Simulation summary

F-43m BAs(111)B on P63/mmc WSe2(0001) / r2SCAN+rVV10 with HSE06 band edges / band offset VBM(BAs) − VBM(WSe₂): 0.213 eV / band offset CBM(BAs) − CBM(WSe₂): 0.552 eV
P42/nmc ZrO2(001) on C2221 Y3TaO7(010), fit 2 / r2SCAN+rVV10 with HSE06 band edges / band offset VBM(ZrO₂) − VBM(Y₃TaO₇): -1.75 eV / band offset CBM(ZrO₂) − CBM(Y₃TaO₇): -1.12 eV
monoclinic Lu₂WO₆(001) on top of rhombohedral MgTiO₃(101̄4) / r2SCAN+rVV10 with HSE06 band edges / band offset VBM(Lu₂WO₆) − VBM(MgTiO₃): -0.0192 eV / band offset CBM(Lu₂WO₆) − CBM(MgTiO₃): -0.543 eV
trigonal CaMg₂As₂(101̄1) on top of cubic GaAs(110) / r2SCAN+rVV10 with HSE06 band edges / band offset VBM(CaMg₂As₂) − VBM(GaAs): 0.118 eV / band offset CBM(CaMg₂As₂) − CBM(GaAs): 0.654 eV
cubic Ar(111) on top of antifluorite Li₂O(111) / r2SCAN+rVV10 with HSE06 band edges / band offset VBM(Ar) − VBM(Li₂O): -6.12 eV / band offset CBM(Ar) − CBM(Li₂O): -2.37 eV
tetragonal CaMoO₄(001) on top of tetragonal ZrO₂(001) / r2SCAN+rVV10 with HSE06 band edges / band offset VBM(CaMoO₄) − VBM(ZrO₂): -0.33 eV / band offset CBM(CaMoO₄) − CBM(ZrO₂): -1.20 eV
I41/amd ScVO4(101) on P21/m HfSe3(001) / r2SCAN+rVV10 with HSE06 band edges / band offset VBM(ScVO₄) − VBM(HfSe₃): -1.68 eV / band offset CBM(ScVO₄) − CBM(HfSe₃): 1.63 eV
cubic CaTe(100) on top of orthorhombic YBO₃(100) / r2SCAN+rVV10 with HSE06 band edges / band offset VBM(CaTe) − VBM(YBO₃): 4.06 eV / band offset CBM(CaTe) − CBM(YBO₃): -1.03 eV
tetragonal K₂PtCl₄(201) on top of orthorhombic Rb₂PtS₂(001) / r2SCAN+rVV10 with HSE06 band edges / band offset VBM(K₂PtCl₄) − VBM(Rb₂PtS₂): -2.05 eV / band offset CBM(K₂PtCl₄) − CBM(Rb₂PtS₂): -1.39 eV
rock-salt MgO(100) on top of tetragonal PrSF(001) / r2SCAN+rVV10 with HSE06 band edges (remark: 4f levels left out) / band offset VBM(MgO) − VBM(PrSF): 0.37 eV / band offset CBM(MgO) − CBM(PrSF): 4.99 eV
cubic Na₂S(110) on top of monoclinic ZrO₂(111̄) / r2SCAN+rVV10 with HSE06 band edges / band offset VBM(Na₂S) − VBM(ZrO₂): 1.38 eV / band offset CBM(Na₂S) − CBM(ZrO₂): -0.23 eV
CaFe2O4-type SrY₂O₄(001) on top of tetragonal InGaP₂(100) [zincblende (110)] / r2SCAN+rVV10 with HSE06 band edges / band offset VBM(SrY₂O₄) − VBM(InGaP₂): -2.55 eV / band offset CBM(SrY₂O₄) − CBM(InGaP₂): 0.97 eV